{"compound": "Y2C electride", "space_group": "R-3m", "system": "-0.75% biaxial strain in the (10-10) plane", "method": "r²SCAN", "electronic DOS in a window of about ±0.2 eV centered on the Fermi energy [states/eV per atom]": 0.756, "average Fermi velocity [10⁵ m/s]": 2.248, "strain energy [meV/atom]": 1.241, "mean in-plane stress (negative in compression) [GPa]": -1.104}
{"compound": "Hf2NbS3Te3", "space_group": "P3m1", "system": "-3% biaxial strain in the (0001) plane", "method": "rev-vdW-DF2", "electronic DOS in a window of about ±0.2 eV centered on the Fermi energy [states/eV per atom]": 0.547, "mean in-plane stress (negative in compression) [GPa]": -3.851}
{"compound": "rhombohedral HfZn3Ga3", "space_group": "R-3m, no. 166", "method": "r²SCAN", "electronic DOS in a window of about ±0.2 eV centered on the Fermi energy [states/eV per atom]": 0.271}
{"compound": "monoclinic Nb2Mo5", "space_group": "C2/m, no. 12", "system": "-1.5% biaxial strain in the (001) plane", "method": "HSE", "electronic DOS in a window of about ±0.2 eV centered on the Fermi energy [states/eV per atom]": 0.403, "strain energy [meV/atom]": 11.09, "mean in-plane stress (negative in compression) [GPa]": -7.619}
{"compound": "tetragonal CaZn3Al", "space_group": "I4mm, no. 107", "method": "DFT-LDA", "electronic DOS in a window of about ±0.2 eV centered on the Fermi energy [states/eV per atom]": 0.423}
{"compound": "hexagonal Ti3Sn", "method": "vdW-DF-cx", "electronic DOS in a window of about ±0.2 eV centered on the Fermi energy [states/eV per atom]": 1.100}
{"compound": "tetragonal ZrNbN", "space_group": "P4/nmm, no. 129", "system": "(100) face, 4.9 Å film", "method": "r²SCAN", "remark": "doubtful", "electronic DOS in a window of about ±0.2 eV centered on the Fermi energy [states/eV per atom]": 0.589}
{"compound": "HfCu6Ga", "space_group": "P4/mmm", "method": "HSE", "electronic DOS in a window of about ±0.2 eV centered on the Fermi energy [states/eV per atom]": 0.371}
{"compound": "rhombohedral LuCuO3", "space_group": "R-3c, no. 167", "system": "on the lattice of LaCuO3", "method": "GGA-PBEsol", "electronic DOS in a window of about ±0.2 eV centered on the Fermi energy [states/eV per atom]": 0.288}
{"compound": "L12 Ni3Mn", "system": "on the lattice of Ni3Pd", "method": "r²SCAN", "electronic DOS in a window of about ±0.2 eV centered on the Fermi energy [states/eV per atom]": 0.506, "spin polarisation in the vicinity of the Fermi level [%]": -37.25, "largest on-site spin moment [Bohr magnetons]": 3.700, "lab value": "unstrained Ni3Mn (Pm-3m): ordered moment = 3.2 μB (for Mn, ordered alloy)"}
{"compound": "tetragonal FePt3", "space_group": "I4/mmm, no. 139", "system": "+1.5% biaxial strain in the (001) plane", "method": "HSE12s", "electronic DOS in a window of about ±0.2 eV centered on the Fermi energy [states/eV per atom]": 0.536, "spin polarisation in the vicinity of the Fermi level [%]": -50.28, "largest on-site spin moment [Bohr magnetons]": 3.915, "lab value": "unstrained FePt3 (Cu3Au type, Pm-3m): ordered moment = 3.3 μB (for Fe, atomically ordered, neutron diffraction)"}
{"compound": "rhombohedral NbV3Te8", "space_group": "R-3m, no. 166", "system": "ultrathin sheet, 2 layers", "method": "rVV10", "electronic DOS in a window of about ±0.2 eV centered on the Fermi energy [states/eV per atom]": 0.374, "spin polarisation in the vicinity of the Fermi level [%]": -15.53, "largest on-site spin moment [Bohr magnetons]": 1.391}
{"compound": "tetragonal Cu2Rh3Al5", "space_group": "P4/mmm, no. 123", "method": "GGA-PBEsol", "electronic DOS in a window of about ±0.2 eV centered on the Fermi energy [states/eV per atom]": 0.277, "Hill-averaged shear modulus GH [GPa]": 89.35, "E_Hill [GPa]": 229.2, "C11 [GPa]": 269.5, "C12 [GPa]": 131.6, "C13 [GPa]": 136.9}
{"compound": "monoclinic CoPtCu5", "space_group": "Cm, no. 8", "system": "+2% biaxial strain in the (001) plane, other dimensions held", "method": "GGA-PBEsol", "electronic DOS in a window of about ±0.2 eV centered on the Fermi energy [states/eV per atom]": 0.738, "spin polarisation in the vicinity of the Fermi level [%]": -55.30, "largest on-site spin moment [Bohr magnetons]": 1.656, "strain energy [meV/atom]": 11.79, "mean in-plane stress (negative in compression) [GPa]": 7.527}
{"compound": "rhombohedral Ti3Mg2", "space_group": "R-3m, no. 166", "method": "LDA (VWN)", "electronic DOS in a window of about ±0.2 eV centered on the Fermi energy [states/eV per atom]": 1.578, "spin polarisation in the vicinity of the Fermi level [%]": 1.01, "largest on-site spin moment [Bohr magnetons]": 0.589}
{"compound": "hexagonal Cu5Si", "space_group": "P-62m, no. 189", "system": "(10-10) face, 15.2 Å film", "method": "DFT-LDA", "electronic DOS in a window of about ±0.2 eV centered on the Fermi energy [states/eV per atom]": 0.347}